Calculated properties

With DFT-r2SCAN, we obtain for Y2Rh2In (space group C2/c) an E_above_hull of 19 meV atom⁻¹, a cohesive energy (E_coh) of 5.14 eV/atom, a density of states at the Fermi level of 0.60 per eV per atom, a Sommerfeld constant without mass enhancement of 7.10 mJ/(mol K²) and a density ρ of 7.73 g/cm^3. Calculations on IrO8Sc2Y (space group Cmmm) with DFT-r2SCAN yield an E_above_hull of 111 meV atom⁻¹, a cohesive energy (E_coh) of 6.06 eV/atom, a density of states at the Fermi level of 0.18 per eV per atom, a Sommerfeld constant without mass enhancement of 5.0 mJ/(mol K²), a density ρ of 5.52 g/cm^3 and a DFT+SOC formation energy of -2.566 eV/atom. Calculations on La3N2 (space group P-3m1) with r²SCAN+rVV10 yield an E_above_hull of 3 meV atom⁻¹, a cohesive energy (E_coh) of 5.75 eV/atom, a density of states at the Fermi level of 0.47 per eV per atom, a Sommerfeld constant without mass enhancement of 5.55 mJ/(mol K²) and a density ρ of 6.42 g/cm^3. Calculations on Ga2IrSc8 (space group C2/m) with DFT-r2SCAN yield an E_above_hull of 64 meV atom⁻¹, a cohesive energy (E_coh) of 4.59 eV/atom, a density of states at the Fermi level of 0.44 per eV per atom, a Sommerfeld constant without mass enhancement of 11.6 mJ/(mol K²), a density ρ of 4.95 g/cm^3 and a DFT+SOC formation energy of -0.498 eV/atom. With DFT-r2SCAN, we obtain for BaPd2Zn (space group R-3m) an E_above_hull of 38 meV atom⁻¹, a cohesive energy (E_coh) of 3.53 eV/atom, a density of states at the Fermi level of 0.37 per eV per atom, a Sommerfeld constant without mass enhancement of 3.48 mJ/(mol K²) and a density ρ of 7.37 g/cm^3. Calculations on Ba3Ge4Rh4 (space group I-43m) with DFT-r2SCAN yield an E_above_hull of 98 meV atom⁻¹, a cohesive energy (E_coh) of 4.64 eV/atom, a density of states at the Fermi level of 0.47 per eV per atom, a Sommerfeld constant without mass enhancement of 12.3 mJ/(mol K²) and a density ρ of 7.57 g/cm^3. With DFT-r2SCAN, we obtain for BaSi2Zn (space group Pnma) an E_above_hull of 59 meV atom⁻¹, a cohesive energy (E_coh) of 3.55 eV/atom, a density of states at the Fermi level of 0.15 per eV per atom, a Sommerfeld constant without mass enhancement of 1.44 mJ/(mol K²) and a density ρ of 4.77 g/cm^3. Calculations on SrYPt2 (space group Pmn21) with DFT-r2SCAN yield an E_above_hull of 7 meV atom⁻¹, a cohesive energy (E_coh) of 5.44 eV/atom, a density of states at the Fermi level of 0.37 per eV per atom, a Sommerfeld constant without mass enhancement of 3.52 mJ/(mol K²), a density ρ of 9.71 g/cm^3 and a DFT+SOC formation energy of -1.067 eV/atom.